First-principles data

We ran r2SCAN on Nb4CN3 in Pm-3m and found that its unit cell volume (Z = 1) is 86.85 Å³ and its volume per atom is 10.86 Å³. We ran WC on Cs2La2SSe3 in P3m1 and found that its unit cell volume is 272.3 Å³ and its number of formula units Z is 1.